First-principles data

| formula | space group | case | method | result |
|---|---|---|---|---|
| Cd₂Se₂TeZn | #156 | - | WC | calculated smallest direct gap 0.404 eV |
| ordered Sn₀.₂₅Si₀.₇₅ | #164 | at 1.5 GPa | TASK | calculated smallest direct gap 0.748 eV |
| As₄BeMgSn₂ | #121 | - | DFT-HSE06 | calculated smallest direct gap 0.917 eV; hole mass (harmonic mean over directions) 0.165 m_e |
| C5H8S3 | C2/c | - | HSE06+D3 | calculated smallest direct gap 3.420 eV |